First-principles data

Formula & Symmetry & experiment & Functional & Remark & Result \\
\hline
trigonal W₂ZrMoS₈ & #156 & - & PBEsol+DMFT & - & electronic heat capacity coefficient γ 2.78 mJ/(mol K²) \\
hexagonal Ca₅Al₅Sn & #187 & - & r²SCAN & - & energy above hull 26 meV/atom; cohesive energy 3.31 eV/atom; states at Fermi level 0.37 per eV per atom; unenhanced Sommerfeld coefficient 9.7 mJ/(mol K²); density 2.71 g/cm³; formation energy with spin-orbit coupling -0.434 eV/atom \\
orthorhombic DyZn₂ & #74 & - & r²SCAN & - & vibrational entropy (50 K) 16.8 J/(mol K); vibrational entropy (100 K) 48.6 J/(mol K); vibrational entropy (200 K) 93.3 J/(mol K); vibrational entropy (298 K) 121.8 J/(mol K); vibrational entropy (600 K) 173.1 J/(mol K); vibrational entropy (1000 K) 211.2 J/(mol K) \\
tetragonal YZrRu₂ & #123 & - & r²SCAN & - & energy above hull 47 meV/atom; cohesive energy 6.10 eV/atom; states at Fermi level 0.38 per eV per atom; unenhanced Sommerfeld coefficient 3.56 mJ/(mol K²); density 8.67 g/cm³ \\
tetragonal Mn₂Pd₈S & #123 & - & r²SCAN & - & energy above hull 1 meV/atom; cohesive energy 4.20 eV/atom; states at Fermi level 0.44 per eV per atom; unenhanced Sommerfeld coefficient 11.6 mJ/(mol K²); density 9.98 g/cm³ \\
θ-tantalum(III) nitride (TaN) & #187 & TaN (hcp): linear thermal expansion coefficient 3.6 10⁻⁶/K; TaN (hexagonal): heat capacity 40.6 J/(mol K) (298 K); TaN (phase not stated): standard entropy 42.7 J/(mol K) (298 K) & r²SCAN & - & mean linear thermal expansion coefficient at 300 K 4.181 10⁻⁶/K; mean Grüneisen parameter at 300 K 1.581; heat capacity at constant pressure at 300 K 37.40 J/(mol K); entropy at 298.15 K 34.12 J/(mol K) \\
amorphous (HfO₂)₀.₄₃₁(Al₂O₃)₀.₁₉₈(SiO₂)₀.₃₇₁ & - & - & r2SCAN+rVV10 & a learned potential made the glass & vibrational entropy at 300 K 1.97 k_B per atom; zero-point energy 86.2 meV/atom \\
amorphous Nb₇₈Ge₂₂ (at.%) & - & - & r²SCAN & a learned potential made the glass & vibrational entropy at 300 K 4.05 k_B per atom; zero-point energy 30.9 meV/atom \\
tetragonal Mg₅NiAu₄ & #123 & - & r²SCAN & - & energy above hull 35 meV/atom; cohesive energy 3.19 eV/atom; states at Fermi level 0.30 per eV per atom; unenhanced Sommerfeld coefficient 7.2 mJ/(mol K²); density 9.60 g/cm³; formation energy with spin-orbit coupling -0.503 eV/atom \\
rhombohedral BaLa₂Co & #160 & - & PBEsol+DMFT & - & electronic heat capacity coefficient γ 9.392 mJ/(mol K²) \\
tetragonal La₂Ni₄AgP₃ & #115 & - & r²SCAN & - & energy above hull 127 meV/atom; cohesive energy 4.79 eV/atom; states at Fermi level 0.49 per eV per atom; unenhanced Sommerfeld coefficient 11.7 mJ/(mol K²); density 7.39 g/cm³ \\
monoclinic Cu₂Ti₃O₈ & #12 & - & r²SCAN & - & vibrational entropy (50 K) 14 J/(mol K); vibrational entropy (100 K) 55 J/(mol K); vibrational entropy (200 K) 151 J/(mol K); vibrational entropy (298 K) 239 J/(mol K); vibrational entropy (600 K) 433 J/(mol K); vibrational entropy (1000 K) 590 J/(mol K) \\
HfTiN2 & I41/amd & - & PBEsol+DMFT & - & electronic heat capacity coefficient γ 4.404 mJ/(mol K²) \\
rhombohedral Sr₂LaSbO₆ & #148 & - & r²SCAN & - & vibrational entropy (50 K) 25 J/(mol K); vibrational entropy (100 K) 78 J/(mol K); vibrational entropy (200 K) 175 J/(mol K); vibrational entropy (298 K) 251 J/(mol K); vibrational entropy (600 K) 407 J/(mol K); vibrational entropy (1000 K) 530 J/(mol K) \\
cubic Mo₃Cr & #223 & - & PET-OMAD-S (machine-learned potential) & - & lowest optical phonon at the zone centre (negative if imaginary) 131.4 cm⁻¹; mean linear thermal expansion coefficient at 300 K 4.925 10⁻⁶/K; mean Grüneisen parameter at 300 K 1.431; heat capacity at constant pressure at 300 K 93.16 J/(mol K); entropy at 298.15 K 115.28 J/(mol K) \\
RbAg3S2 & C2/m & - & r²SCAN & - & vibrational entropy (50 K) 61.8 J/(mol K); vibrational entropy (100 K) 129.6 J/(mol K); vibrational entropy (200 K) 218.4 J/(mol K); vibrational entropy (298 K) 274.8 J/(mol K); vibrational entropy (600 K) 377.4 J/(mol K); vibrational entropy (1000 K) 453.6 J/(mol K) \\